Computed values

compound & symmetry & system & functional & result \\
\hline
Mo2AsN & P-6m2 & - & DFT (PBEsol) & elastic-constant Debye temperature T_D 550.6 K \\
ScC2 & P6/mmm & on the lattice of ScB2 & DFT (PBEsol) & DOS within ~0.2 eV of E_F 0.516 states/eV per atom; average electron speed at the Fermi level 5.771 10⁵ m/s \\